Computed values

optB88-vdW run on LaIrGe₂Si (No. 107) finished: mean atomic volume = 19.9 Å3/atom
r²SCAN+rVV10 run on PdSnI4 (C2/c) finished: mean atomic volume = 35.9 Å3/atom
MACE-MPA-0 (machine-learned potential) run on Y6BiO12 (R-3), -1.5% biaxial strain in the (11-20) plane finished: mean atomic volume = 14.2 Å3/atom
r²SCAN+rVV10 run on Ag5SbTe6 (C2/m) finished: mean atomic volume = 25.3 Å3/atom
DFT (PBEsol) run on HgMg₂S₂Se (No. 160) finished: mean atomic volume = 24.6 Å3/atom
DFT (r2SCAN) run on CrGa₂ (No. 123) finished: mean atomic volume = 17.1 Å3/atom
DFT (r2SCAN) run on FrNp₂O₇ (No. 10) finished: mean atomic volume = 18.9 Å3/atom
DFT (r2SCAN) run on LaZnAsN (No. 160) finished: mean atomic volume = 20.8 Å3/atom
hybrid DFT (HSE06) run on Sn₅Si (No. 36) finished: mean atomic volume = 34.9 Å3/atom
AM05 run on ordered Zr₀.₅Ti₀.₅C (No. 59) finished: mean atomic volume = 11.3 Å3/atom
DFT (r2SCAN) run on Ce₂TaS₆ (No. 14) finished: mean atomic volume = 22.4 Å3/atom
r²SCAN+rVV10 run on RuRhInSb4 (Cc) finished: mean atomic volume = 23.4 Å3/atom